compound; symmetry; method; result
Ti4Fe2AlC5; P63/mmc; r2SCAN; "shear modulus G 138 GPa; Young's modulus 340 GPa"
C8H12CdN8O4; P21/c; r2SCAN+rVV10; electron band mass 4.10 mₑ